Calculated properties

Q: What does r²SCAN shifted to the HSE06 gap give for post-aragonite BaCO3?
A: The n (E ∥ a, λ = 589 nm) is 1.65, the refractive index along the b axis at 589 nm is 1.83 and the index of refraction for c-polarized light (589 nm) is 1.80.
In experiments on BaCO3 (Pnma), the refractive index is 1.6 (pigment).

Task: estimate the r²SCAN result for V6RhGe [Pm-3].
Answer: main component Vzz of the EFG tensor at V -2.58 ×10²¹ V/m², electric field gradient asymmetry η at the vanadium nucleus 0.64, modulus of the vanadium nuclear quadrupole coupling e²Qq/h 3.25 MHz, highest zero-field quadrupole resonance frequency of the V nuclei 0.666 MHz, main component Vzz of the EFG tensor at Rh 0.00 ×10²¹ V/m² and main component Vzz of the EFG tensor at Ge 0.00 ×10²¹ V/m²

Q: What does TASK give for C2H3AuClN [P21/m]?
A: The calculated VBM–CBM gap is 4.4 eV.

Q: What does HSE06 with spin–orbit coupling give for conduction electrons in Sr3BN3 [P4/mmm]?
A: The thermoelectric power at 600 K and a carrier density of 1e+18 cm⁻³ is -450 μV K⁻¹, the thermoelectric power at 600 K and a carrier density of 1e+19 cm⁻³ is -257 μV K⁻¹ and the thermoelectric power at 600 K and a carrier density of 1e+20 cm⁻³ is -96 μV K⁻¹.

Task: estimate the r²SCAN+U result for monoclinic LaMn7O12.
Answer: oxygen 2p occupation number per atom 5.0 and mean energy of the filled oxygen 2p states measured from the Fermi level -4.46 eV

Q: What does r²SCAN give for HgInPTe [R3m] ((10-10) biaxial strain, ε = +1.5%)?
A: The c is 22.42 Å, the theoretical density is 6.431 g cm⁻³, the average nearest-neighbor distance is 2.614 Å, the minimum first-shell distance around P is 2.498 Å, the first-shell P bond distance (max.) is 2.629 Å and the relative change in the (10-10) interplanar spacing is -1.293 %.

Q: What does r²SCAN+rVV10 and r²SCAN give for ordered In0.875Al0.125P [F-43m] (remark: signs depend on the cell's orientation)?
A: The piezoelectric strain tensor component d14 is -0.9 pC/N.

Q: What does r²SCAN+rVV10 give for Al(001) on Ta-ended TaN(10−12) (tungsten carbide structure)?
A: The metal–substrate distance is 1.78 Å.